First-principles data

Crystal & Space group & Method & Remark & Result \\
\hline
Cs2PtTeO6 & P-3m1 & r2SCAN-L & - & unit-cell volume (10 atoms) 193.8 Å³ \\
trigonal Cu$_{2}$YBaGe$_{2}$ & P$\bar{3}$m1, no. 164 & PET-OMat-S (machine-learned potential) & - & unit cell volume 135.0 Å³; number of atoms in the cell 6 \\
AuCu3-type In$_{3}$Y & Pm$\bar{3}$m, no. 221 & DFT-LDA & - & unit-cell volume (Z = 1) 91.64 Å³; volume per atom 22.91 Å³ \\
tetragonal Al$_{4}$CuW & I4/mmm, no. 139 & OFR2 & - & cell volume 209.3 Å³; number of atoms in the cell 12 \\
tetragonal BiCaPSr2 & P4/mmm & GGA-PBEsol & - & unit cell volume (Z = 1) 174.4 Å³; volume per atom 34.89 Å³ \\
cubic AuBa$_{2}$As & Fm$\bar{3}$m, no. 225 & GGA-PBEsol & - & unit-cell volume 481.6 Å³; number of formula units Z 4 \\
tetragonal Mn$_{2}$SeTe & P$\bar{4}$m2, no. 115 & GGA-PBEsol & not the ground state & volume of the conventional unit cell 108.8 Å³; number of formula units Z 1 \\
monoclinic C$_{14}$H$_{14}$S$_{2}$ & P2$_{1}$, no. 4 & r2SCAN+rVV10 & - & conventional cell volume 604.2 Å³; number of formula units Z 2; volume per atom 10.07 Å³ \\
tetragonal ZrNaRbF$_{6}$ & P4/nmm, no. 129 & r²SCAN & - & unit cell volume 320.8 Å³; number of atoms in the cell 18; volume per atom 17.82 Å³ \\
orthorhombic W$_{4}$TaTi & Cmmm, no. 65 & r²SCAN & - & volume of the conventional unit cell 194.5 Å³; number of formula units Z 2; volume per atom 16.21 Å³ \\
cubic PtCo$_{4}$Nb & F$\bar{4}$3m, no. 216 & r²SCAN & doubtful & unit cell volume (24 atoms) 301.9 Å³ \\
monoclinic MoTiSi$_{4}$ & C2/m, no. 12 & PET-MAD-S 1.6 (machine-learned potential) & - & volume of the unit cell 334.5 Å³; number of atoms in the cell 24 \\